First-principles data

CuHgPuO5 [C2/c, monoclinic] by r²SCAN => hole effective mass along b 2.4 m₀, hole effective mass at 6° from the a* axis 4.8 m₀, hole effective mass at 6 degrees from the crystallographic c direction 5.4 m₀
rock-salt CaTe [Fm-3m] by the study of doping limits (r2SCAN, against HSE06's band edges) => depth of the n-type pinning level below the bottom of the conduction band -1.08 eV, Fermi-level limit for hole doping, measured upward from the top of the valence band -0.53 eV, lower of the n-type and p-type doping limits -1.08 eV
Pd8Pt2Te [C2/m, monoclinic] by r²SCAN => modulus of elasticity in shear 39.4 GPa, Young's modulus E 110 GPa, Poisson's coefficient ν 0.40, theoretical density 13.3 g/cm^3, bulk modulus under hydrostatic loading 186 GPa, universal anisotropy factor AU 2.0
TlO3Cl (11-20) [R3m, rhombohedral], slab thickness = 8.9 Å by LDA => E_surf 0.3 J m⁻²